r2SCAN+U predicts that NaCrTi2O6 [#15] has a formation enthalpy of -2.85 eV atom⁻¹.
r2SCAN+rVV10 predicts that AlSAt [#29] has a magnitude of CQ(S) of 14.3 MHz, a highest pure quadrupole resonance frequency of sulfur of 7.18 MHz, an astatine electric field gradient (Vzz) of 123 ×10²¹ V/m² and an At quadrupolar asymmetry parameter ηQ of 0.01.
HSE06 predicts that rocksalt lead(II) selenide (+0.5% biaxial strain in the (110) plane) has a calculated band gap of 0.69 eV. Measurements on unstrained PbSe (Fm-3m) find a band gap of 0.28 eV (direct).
r2SCAN gives K3BiOs2O9 [P-3m1] a mean Bader atomic volume of potassium of 16.6 Å3, a mean Bader atomic volume of bismuth of 16.2 Å3, a mean Bader atomic volume of osmium of 10.1 Å3 and a mean Bader atomic volume of oxygen of 13.0 Å3.
TASK predicts that Al7Sb5As2 [R3m] (+2% biaxial strain in the (0001) plane) has an orientationally averaged effective hole mass (harmonic average) of 0.295 m0.
r2SCAN+rVV10 gives the (001) facet of LiSrBi [#62] (Li-terminated, with Bi beneath) a Li surface-atom displacement along the outward normal, referenced to the slab center of -0.05 Å.
LDA predicts that Hf3Mn4Al [#166] has a magnetic moment per atom of 0.60 μB/atom.
r2SCAN gives copper(II) monofluorophosphate [#2] a 2p-projected electron count per F site in the occupied bands of 5.5 and an occupied F 2p band centre relative to the VBM of -5.54 eV.
PET-OMat-S (machine-learned potential) predicts that the (110) surface of Ta8Ni [I4/mmm] (13.5 Å film) has a surface formation energy of 2.52 J/m2.
r2SCAN predicts that MgTiVO4 [#8] (remark: not the ground state) has a mean distance between the magnesium site and the 3 closest atoms of 1.967 Å.
r2SCAN predicts that Sr5Ta4O15 [#165] has a shear modulus G of 72.7 GPa, a Young's modulus of 186 GPa, a Poisson's ratio ν of 0.28, a ρ_calc of 7.27 g cm⁻³, a bulk modulus of elasticity of 135 GPa and a universal elastic anisotropy (AU) of 0.29.
r2SCAN + SOC gives holes in SrCa2N2 [P-3m1] a Seebeck coefficient α for a doping density of 1e+18/cm³ at 900 K of 823 μV K⁻¹, a Seebeck coefficient α for a doping density of 1e+19/cm³ at 900 K of 624 μV K⁻¹, a Seebeck coefficient α for a doping density of 1e+20/cm³ at 900 K of 427 μV K⁻¹ and a Seebeck coefficient α for a doping density of 1e+21/cm³ at 900 K of 235 μV K⁻¹.
r2SCAN with HSE06 band edges predicts that vanadium-site silicon in barium orthovanadate [#166] has a zero-phonon line energy E_ZPL for capture of an electron by the defect with charge 0 of 3.94 eV, a Franck–Condon relaxation energy on electron trapping by the 0 charge state of 0.97 eV, a mean phonon energy Eph for capture of an electron by the 0 charge state of 51 meV, a lower limit on the Huang–Rhys factor for electron capture by a center of charge 0 of 19.1, a classical barrier for nonradiative electron capture in the 0 charge state of 2.27 eV and a photoluminescence peak energy for radiative recombination of a conduction-band electron with the defect in charge state 0 of 2.97 eV.
r2SCAN predicts that NbIrCo2 [P4/mmm] (+1.6% biaxial strain in the (110) plane) has a min. optical phonon freq. at Γ (imag. as negative) of 141.2 cm^-1, an electron-phonon coupling constant λ of 0.220 and an electron mean free path at 300 K of 12.06 nm.
r2SCAN predicts that CsLiFeS2 [#67] has a distance between the nearest iron and sulfur atoms of 2.35 Å, a distance between the nearest lithium and sulfur atoms of 2.46 Å and a distance between the nearest cesium and sulfur atoms of 3.61 Å.
r2SCAN + SOC gives silver(I) sulfide [#63] an intrinsic Seebeck coefficient at 900 K with DOS scattering of -798 μV K⁻¹.